DFT results

When TaCa2TlO6 (R3, no. 146) is calculated with r2SCAN meta-GGA, the distance to the next valence band is 0.00 eV. When AcNF (C2/m, no. 12) is calculated with r2SCAN with spin–orbit coupling, the valence spin splitting is 0.00 meV, the valence spin splitting coefficient α is 0.00 eV Å, the conduction spin splitting is 0.00 meV and the conduction spin splitting coefficient α is 0.00 eV Å. We ran r2SCAN+rVV10 on C9H11BrN2O3 (P-1, no. 2) and found that its shear modulus is 5.6 GPa, its Young's modulus is 15.0 GPa, its Poisson ratio is 0.34, its density is 1.83 g/cm³, its hydrostatic bulk modulus is 14.3 GPa and its universal anisotropy index is 5.6. We ran QSGW with the vertex on tetragonal bismuth oxyiodide (P4/nmm, no. 129) (structure from r2SCAN with the rVV10 vdW correction) and found that its computed least direct gap is 2.99 eV. In the lab, BiOI (P4/nmm) shows a smallest direct gap of 1.94 eV (298 K, optical absorption). We ran vdW-DF-cx on VZr (P4/nmm, no. 129) and found that its volume is 17.6 Å³/atom. We ran r2SCAN meta-GGA on α-iron tetraphosphide (P21/c, no. 14) and found that its bulk over shear modulus is 1.16, its longitudinal sound speed is 8.63 km/s, its transverse sound speed is 5.47 km/s, its mean sound speed is 6.01 km/s, its Debye temperature is 736 K and its minimum lattice thermal conductivity is 1.8 W/(m K). We ran G0W0@r2SCAN on Sr3As4 (Fdd2, no. 43) (start: r²SCAN) and found that its least direct gap by G0W0 from r2SCAN is 1.66 eV and its excess of the least direct gap over the band gap by G0W0 from r2SCAN is 0.26 eV. We ran r2SCAN+U on SnMnBa2O6 (Fm-3m, no. 225) and found that its gap slope with pressure is 46.6 meV/GPa, its computed gap slope with log volume is -7.58 eV, its computed least direct gap slope with log volume is -7.76 eV, its log moment slope with log volume is 0.66 and its hydrostatic bulk modulus is 163 GPa.